Computed values

Calculations on BaCaAg (I4mm) with DFT-r2SCAN yield a mean Bader charge (Ba) of 0.86 e, a mean Bader charge (Ca) of 0.78 e and a mean Bader charge (Ag) of -1.64 e.

Calculations on RbNiUSe3 (Cmcm) with r2SCAN+rVV10 yield a mean Bader charge (Rb) of 0.81 e, a mean Bader charge (Ni) of 0.30 e, a mean Bader charge (U) of 1.89 e and a mean Bader charge (Se) of -1.00 e.

Calculations on C18H24CuN12O10V2 (P-1) with r2SCAN+rVV10 yield a mean Bader charge (Cu) of 1.20 e, a mean Bader charge (V) of 2.18 e, a mean Bader charge (C) of 0.62 e, a mean Bader charge (O) of -0.64 e, a mean Bader charge (N) of -1.33 e and a mean Bader charge (H) of 0.23 e.

With DFT-r2SCAN, we obtain for As3Ca2Pd6 (P-62m) a mean Bader charge (Ca) of 1.45 e, a mean Bader charge (Pd) of -0.32 e and a mean Bader charge (As) of -0.33 e.

With DFT-r2SCAN, we obtain for HfNi3Pt4 (I4/mmm) a mean Bader charge (Hf) of 1.92 e, a mean Bader charge (Ni) of 0.27 e and a mean Bader charge (Pt) of -0.69 e.

With DFT-r2SCAN, we obtain for TaNb3Se6 (P6322) a mean Bader charge (Ta) of 1.52 e, a mean Bader charge (Nb) of 1.34 e and a mean Bader charge (Se) of -0.92 e.

Calculations on AuInAs2 (P2/m) with DFT-r2SCAN yield a mean Bader charge (Au) of -0.39 e, a mean Bader charge (In) of 0.70 e and a mean Bader charge (As) of -0.16 e.

With DFT-r2SCAN, we obtain for Ag6Ca3Sn5 (Immm) a mean Bader charge (Ca) of 1.41 e, a mean Bader charge (Ag) of -0.43 e and a mean Bader charge (Sn) of -0.33 e.

With DFT-r2SCAN, we obtain for Au2Cs3KO (Immm) a mean Bader charge (Cs) of 0.76 e, a mean Bader charge (K) of 0.80 e, a mean Bader charge (Au) of -0.81 e and a mean Bader charge (O) of -1.46 e.

With DFT-r2SCAN, we obtain for Al4MgY (P-3m1) a mean Bader charge (Y) of 1.34 e, a mean Bader charge (Mg) of 1.52 e and a mean Bader charge (Al) of -0.72 e.

Calculations on AgIr2Y2 (Immm) with DFT-r2SCAN yield a mean Bader charge (Y) of 1.72 e, a mean Bader charge (Ir) of -1.50 e and a mean Bader charge (Ag) of -0.44 e.

With DFT-r2SCAN, we obtain for BaBON (P21/c) a mean Bader charge (Ba) of 1.55 e, a mean Bader charge (B) of 2.27 e, a mean Bader charge (O) of -1.59 e and a mean Bader charge (N) of -2.23 e.

Calculations on Au3Ir2Ti3 (P-62m) with DFT-r2SCAN yield a mean Bader charge (Ti) of 1.57 e, a mean Bader charge (Ir) of -1.38 e and a mean Bader charge (Au) of -0.65 e.

Calculations on O5RuSr2 (Pnma) with DFT-r2SCAN yield a mean Bader charge (Sr) of 1.64 e, a mean Bader charge (Ru) of 2.21 e and a mean Bader charge (O) of -1.10 e.

With r2SCAN+rVV10, we obtain for Br7Ca2Cs2K (I4/mmm) a mean Bader charge (Cs) of 0.86 e, a mean Bader charge (K) of 0.91 e, a mean Bader charge (Ca) of 1.54 e and a mean Bader charge (Br) of -0.82 e.

Calculations on CeH6NaRh (F-43m) with DFT-r2SCAN yield a mean Bader charge (Na) of 0.85 e, a mean Bader charge (Ce) of 1.79 e, a mean Bader charge (Rh) of -0.07 e and a mean Bader charge (H) of -0.43 e.